DFT results

* BaBi2Al4O12 (I4/m): r²SCAN elastic constant (C16) 28.5 GPa
* Ag2InAsSe4 (P1): r²SCAN+rVV10 elastic constant (C11) 48.1 GPa, elastic constant (C12) 28.6 GPa, elastic constant (C13) 28.3 GPa, elastic constant (C22) 71.7 GPa, elastic constant (C23) 37.4 GPa, elastic constant (C33) 77.5 GPa
* La6Al2SiS14 (P3): r²SCAN elastic constant (C11) 112 GPa, elastic constant (C12) 40.3 GPa, elastic constant (C13) 45.4 GPa, elastic constant (C33) 80.7 GPa, elastic constant (C44) 34.4 GPa, elastic constant (C14) 2.2 GPa
* C34H24N6O10Zn2 (P-1): r²SCAN+rVV10 elastic constant (C11) 17.4 GPa, elastic constant (C12) 15.0 GPa, elastic constant (C13) 15.7 GPa, elastic constant (C22) 23.1 GPa, elastic constant (C23) 22.8 GPa, elastic constant (C33) 49.1 GPa
* C14H18CoN12O8 (P-1): r²SCAN+rVV10 elastic constant (C45) -6.4 GPa, elastic constant (C46) -1.2 GPa, elastic constant (C56) 2.7 GPa
* Y2AgAuO4 (P-6m2): r²SCAN elastic constant (C11) 179 GPa, elastic constant (C12) 65.0 GPa, elastic constant (C13) 87.5 GPa, elastic constant (C33) 275 GPa, elastic constant (C44) 8.6 GPa
* MgBeS2 (Cm): r²SCAN elastic constant (C44) 35.4 GPa, elastic constant (C55) 40.9 GPa, elastic constant (C66) 25.4 GPa, elastic constant (C15) 2.4 GPa, elastic constant (C25) 9.3 GPa, elastic constant (C35) -13.1 GPa
* Zr2ON2 (P1): r²SCAN elastic constant (C44) 101 GPa, elastic constant (C55) 96.6 GPa, elastic constant (C66) 96.8 GPa, elastic constant (C14) -0.2 GPa, elastic constant (C15) 0.7 GPa, elastic constant (C16) 0.6 GPa
* Pd2TiIn (P4/mmm): r²SCAN elastic constant (C11) 183 GPa, elastic constant (C12) 145 GPa, elastic constant (C13) 114 GPa, elastic constant (C33) 175 GPa, elastic constant (C44) 50.1 GPa, elastic constant (C66) 78.4 GPa
* Y3Ni2Pd (P4/mmm): r²SCAN elastic constant (C11) 151 GPa, elastic constant (C12) 60.2 GPa, elastic constant (C13) 63.0 GPa, elastic constant (C33) 152 GPa, elastic constant (C44) 32.5 GPa, elastic constant (C66) 32.4 GPa
* ScFeBC (P4/nmm): r²SCAN elastic constant (C11) 278 GPa, elastic constant (C12) 136 GPa, elastic constant (C13) 75.8 GPa, elastic constant (C33) 354 GPa, elastic constant (C44) 88.8 GPa, elastic constant (C66) 160 GPa
* γ-lithium phosphate: r²SCAN elastic constant (C44) 58.0 GPa, elastic constant (C55) 44.5 GPa, elastic constant (C66) 42.8 GPa
* C14H10Cl2Cu2N4 (P2_1/c): r²SCAN+rVV10 elastic constant (C44) 24.7 GPa, elastic constant (C55) 4.1 GPa, elastic constant (C66) 5.4 GPa, elastic constant (C15) -0.7 GPa, elastic constant (C25) 0.7 GPa, elastic constant (C35) -6.0 GPa
* Ti4RhIr3 (I4/mmm): r²SCAN elastic constant (C11) 328 GPa, elastic constant (C12) 203 GPa, elastic constant (C13) 178 GPa, elastic constant (C33) 341 GPa, elastic constant (C44) 74.0 GPa, elastic constant (C66) 122 GPa
* Ag3NbTe2S2 (Cmm2): r²SCAN+rVV10 and r²SCAN elastic constant (C44) 7.3 GPa, elastic constant (C55) 6.0 GPa, elastic constant (C66) 19.6 GPa
* LaCo4B4 (P4_2/n): r²SCAN elastic constant (C11) 340 GPa, elastic constant (C12) 149 GPa, elastic constant (C13) 128 GPa, elastic constant (C33) 482 GPa, elastic constant (C44) 112 GPa, elastic constant (C66) 130 GPa
* YIr6B5 (C2/m): r²SCAN elastic constant (C46) 15.7 GPa
* Ba2MnTe3 (Pnma): r²SCAN+rVV10 elastic constant (C44) 18.3 GPa, elastic constant (C55) 19.0 GPa, elastic constant (C66) 24.1 GPa
* Sr3Ga2Sn4 (C2/m): r²SCAN elastic constant (C11) 51.6 GPa, elastic constant (C12) 37.4 GPa, elastic constant (C13) 19.9 GPa, elastic constant (C22) 84.7 GPa, elastic constant (C23) 21.8 GPa, elastic constant (C33) 78.1 GPa
* Sr3ZnIn3 (C2/m): r²SCAN elastic constant (C46) 1.7 GPa
* La8Ge5S (I-4): r²SCAN elastic constant (C11) 97.6 GPa, elastic constant (C12) 40.1 GPa, elastic constant (C13) 30.0 GPa, elastic constant (C33) 87.5 GPa, elastic constant (C44) 23.7 GPa, elastic constant (C66) 22.7 GPa
* NdCoGa (Pnma): r²SCAN elastic constant (C44) 46.7 GPa, elastic constant (C55) 47.0 GPa, elastic constant (C66) 46.2 GPa
* CsHTe (Amm2): r²SCAN+rVV10 elastic constant (C44) 3.3 GPa, elastic constant (C55) 6.6 GPa, elastic constant (C66) 6.1 GPa
* Mn2CrO4 (C2/c): r²SCAN+U elastic constant (C46) -0.1 GPa
* Nb5Se4 (I4/m): r²SCAN elastic constant (C16) 20.3 GPa
* Ta4Ga2CN (P-3m1): r²SCAN elastic constant (C11) 351 GPa, elastic constant (C12) 158 GPa, elastic constant (C13) 158 GPa, elastic constant (C33) 359 GPa, elastic constant (C44) 150 GPa, elastic constant (C14) 1.9 GPa
* Ca5Rh2 (C2/c): r²SCAN elastic constant (C11) 58.1 GPa, elastic constant (C12) 23.1 GPa, elastic constant (C13) 27.5 GPa, elastic constant (C22) 46.8 GPa, elastic constant (C23) 32.6 GPa, elastic constant (C33) 64.6 GPa
* Sc2ZrFe (Cmcm): r²SCAN elastic constant (C11) 128 GPa, elastic constant (C12) 56.9 GPa, elastic constant (C13) 45.2 GPa, elastic constant (C22) 112 GPa, elastic constant (C23) 56.5 GPa, elastic constant (C33) 115 GPa
* K2VO2F3 (Pnma): r²SCAN elastic constant (C11) 64.0 GPa, elastic constant (C12) 16.9 GPa, elastic constant (C13) 27.1 GPa, elastic constant (C22) 76.6 GPa, elastic constant (C23) 25.3 GPa, elastic constant (C33) 77.0 GPa
* LaPd2AsP (P4/nmm): r²SCAN elastic constant (C11) 173 GPa, elastic constant (C12) 86.4 GPa, elastic constant (C13) 106 GPa, elastic constant (C33) 176 GPa, elastic constant (C44) 56.7 GPa, elastic constant (C66) 33.3 GPa
* Sc2Ir2Ga3 (C2/m): r²SCAN elastic constant (C44) 83.8 GPa, elastic constant (C55) 73.6 GPa, elastic constant (C66) 41.3 GPa, elastic constant (C15) 4.2 GPa, elastic constant (C25) -6.7 GPa, elastic constant (C35) 32.8 GPa
* C26H22N4O10Zn2 (P-1): r²SCAN+rVV10 elastic constant (C11) 20.9 GPa, elastic constant (C12) 17.4 GPa, elastic constant (C13) 18.0 GPa, elastic constant (C22) 38.3 GPa, elastic constant (C23) 16.9 GPa, elastic constant (C33) 76.7 GPa